{"formula": "ScZr₂NbZn₈", "sg": "R3m", "xc": "r2SCAN", "bulk modulus [GPa]": 115}
{"formula": "RuN₂(001) surface", "sg": "Pnnm", "case": "thickness t = 6.7 Å", "xc": "HSE06", "work function Φ [eV]": 3.64}